Q: What does r²SCAN+rVV10 give for the gadolinium gold telluride GdAuTe2 (space group No. 113)?
A: The Au–Te nearest-neighbor distance is 2.87 Å and the Gd–Te nearest-neighbor distance is 2.97 Å.

Q: What does r²SCAN give for the La-Mg-Co-Al compound La2MgCoAl (space group No. 123)?
A: The Co–Al nearest-neighbor distance is 2.36 Å, the La–Co nearest-neighbor distance is 2.65 Å and the La–Mg nearest-neighbor distance is 3.55 Å.

Task: estimate the r²SCAN+rVV10 result for the cesium lutetium copper selenide CsLuCuSe3 (space group No. 11).
Answer: Cu–Se nearest-neighbor distance 2.41 Å, Lu–Se nearest-neighbor distance 2.76 Å and Cs–Se nearest-neighbor distance 3.57 Å

Q: What does r²SCAN+U give for the calcium iron tungsten oxide Ca2FeWO6 (space group No. 2)?
A: The W–O nearest-neighbor distance is 1.91 Å, the Fe–O nearest-neighbor distance is 2.04 Å and the Ca–O nearest-neighbor distance is 2.30 Å.

Q: What does r²SCAN give for SrEr2S4 (space group Pnma)?
A: The Er–S nearest-neighbor distance is 2.66 Å and the Sr–S nearest-neighbor distance is 3.07 Å.

Q: What does r²SCAN give for YFeAl4 (space group P21/m)?
A: The Fe–Al nearest-neighbor distance is 2.34 Å, the nearest-neighbour spacing d(Al–Al) is 2.55 Å and the Y–Al nearest-neighbor distance is 3.01 Å.

Q: What does r²SCAN+rVV10 give for C10H8F3NO (space group P-1)?
A: The C–H nearest-neighbor distance is 1.08 Å, the C–O nearest-neighbor distance is 1.22 Å, the C–F nearest-neighbor distance is 1.33 Å, the C–N nearest-neighbor distance is 1.34 Å and the nearest-neighbour spacing d(C–C) is 1.38 Å.

Q: What does r²SCAN give for CsNdO2 (space group P63/mmc)?
A: The Nd–O nearest-neighbor distance is 2.43 Å and the Cs–O nearest-neighbor distance is 3.11 Å.

Task: estimate the r²SCAN result for Nb3SiN (space group No. 63).
Answer: Nb–N nearest-neighbor distance 2.13 Å and Nb–Si nearest-neighbor distance 2.57 Å

Task: estimate the r²SCAN result for the Ca-Zn compound Ca3Zn11 (space group No. 71).
Answer: nearest-neighbour spacing d(Zn–Zn) 2.55 Å and Ca–Zn nearest-neighbor distance 3.06 Å

Task: estimate the r²SCAN result for the Ca-Pt-Au compound Ca4PtAu3 (space group No. 25).
Answer: Pt–Au nearest-neighbor distance 2.83 Å, nearest-neighbour spacing d(Au–Au) 2.85 Å, Ca–Pt nearest-neighbor distance 2.94 Å and Ca–Au nearest-neighbor distance 3.03 Å

Task: estimate the r²SCAN+rVV10 result for C17H17N3 (space group P-1).
Answer: C–H nearest-neighbor distance 1.08 Å, nearest-neighbour spacing d(N–N) 1.31 Å, C–N nearest-neighbor distance 1.35 Å and nearest-neighbour spacing d(C–C) 1.38 Å

Q: What does r²SCAN give for Ca6Si2Bi (space group No. 71)?
A: The nearest-neighbour spacing d(Si–Si) is 2.38 Å, the Ca–Si nearest-neighbor distance is 3.00 Å and the Ca–Bi nearest-neighbor distance is 3.31 Å.

Q: What does r²SCAN+rVV10 give for C13H20O5 (space group No. 4)?
A: The C–H nearest-neighbor distance is 1.09 Å and the C–O nearest-neighbor distance is 1.22 Å.

Task: estimate the r²SCAN result for the barium chromium sulfide Ba2Cr5S10 (space group No. 2).
Answer: Cr–S nearest-neighbor distance 2.28 Å and Ba–S nearest-neighbor distance 3.13 Å

Task: estimate the r²SCAN result for the francium bismuth fluoride FrBi2F7 (space group No. 65).
Answer: Bi–F nearest-neighbor distance 2.29 Å and Fr–F nearest-neighbor distance 3.20 Å

Q: What does r²SCAN+U give for the sodium magnesium cobalt oxide Na2MgCo3O8 (space group No. 12)?
A: The Co–O nearest-neighbor distance is 1.86 Å, the Mg–O nearest-neighbor distance is 2.00 Å and the Na–O nearest-neighbor distance is 2.33 Å.

Q: What does r²SCAN give for the potassium lithium zinc fluoride K2LiZnF6 (space group No. 225)?
A: The Zn–F nearest-neighbor distance is 1.94 Å, the Li–F nearest-neighbor distance is 2.03 Å and the K–F nearest-neighbor distance is 2.81 Å.

Task: estimate the r²SCAN result for the Ca-La-Sn compound CaLa4Sn15 (space group No. 123).
Answer: Ca–Sn nearest-neighbor distance 3.34 Å, nearest-neighbour spacing d(Sn–Sn) 3.34 Å and La–Sn nearest-neighbor distance 3.38 Å

Q: What does r²SCAN give for the Ba-Au-Al compound BaAu2Al2 (space group No. 139)?
A: The Au–Al nearest-neighbor distance is 2.59 Å and the Ba–Au nearest-neighbor distance is 3.55 Å.

Q: What does r²SCAN give for CaMgSn5 (space group Cmmm)?
A: The nearest-neighbour spacing d(Sn–Sn) is 2.99 Å, the Ca–Sn nearest-neighbor distance is 3.15 Å and the Mg–Sn nearest-neighbor distance is 3.21 Å.

Task: estimate the r²SCAN+rVV10 result for the In-Sn-Bi compound In5SnBi4 (space group No. 123).
Answer: nearest-neighbour spacing d(Bi–Bi) 3.33 Å, nearest-neighbour spacing d(In–In) 3.33 Å and nearest-neighbour spacing d(Sn–Sn) 3.33 Å

Q: What does r²SCAN give for the palladium platinum phosphide Pd2PtP (space group No. 62)?
A: The Pt–P nearest-neighbor distance is 2.28 Å and the Pd–P nearest-neighbor distance is 2.32 Å.

Q: What does r²SCAN give for the V-Cr-Rh compound VCr5Rh6 (space group No. 71)?
A: The V–Rh nearest-neighbor distance is 2.54 Å, the Cr–Rh nearest-neighbor distance is 2.59 Å and the nearest-neighbour spacing d(Cr–Cr) is 2.67 Å.

Task: estimate the r²SCAN result for the potassium strontium plutonium oxide K3SrPu2O9 (space group No. 8).
Answer: Pu–O nearest-neighbor distance 1.91 Å, Sr–O nearest-neighbor distance 2.38 Å and K–O nearest-neighbor distance 2.81 Å

Task: estimate the r²SCAN+U+rVV10 result for the silver copper chloride AgCuCl4 (space group No. 15).
Answer: Cu–Cl nearest-neighbor distance 2.26 Å and Ag–Cl nearest-neighbor distance 2.43 Å

Q: What does r²SCAN+rVV10 give for Gd2GeAt2 (space group No. 164)?
A: The Gd–Ge nearest-neighbor distance is 2.93 Å and the Gd–At nearest-neighbor distance is 3.26 Å.

Task: estimate the r²SCAN result for CuMg2(AsO4)2 (space group No. 2).
Answer: As–O nearest-neighbor distance 1.66 Å, Cu–O nearest-neighbor distance 1.91 Å and Mg–O nearest-neighbor distance 1.98 Å

Q: What does r²SCAN give for the europium nickel bromide Eu2Ni2Br (space group No. 187)?
A: The nearest-neighbour spacing d(Ni–Ni) is 2.32 Å, the Eu–Ni nearest-neighbor distance is 3.01 Å and the Eu–Br nearest-neighbor distance is 3.27 Å.

Q: What does r²SCAN+U+rVV10 give for the strontium manganese chloride Sr2MnCl6 (space group No. 14)?
A: The Mn–Cl nearest-neighbor distance is 2.48 Å and the Sr–Cl nearest-neighbor distance is 2.90 Å.

Q: What does r²SCAN+U+rVV10 give for the sodium thallium molybdenum bromide NaTlMoBr6 (space group No. 163)?
A: The Mo–Br nearest-neighbor distance is 2.62 Å, the Na–Br nearest-neighbor distance is 2.95 Å and the Tl–Br nearest-neighbor distance is 2.99 Å.

Task: estimate the r²SCAN result for SrAuAl4Ge2 (space group R-3m).
Answer: Al–Ge nearest-neighbor distance 2.58 Å, Au–Al nearest-neighbor distance 2.59 Å and Sr–Ge nearest-neighbor distance 3.18 Å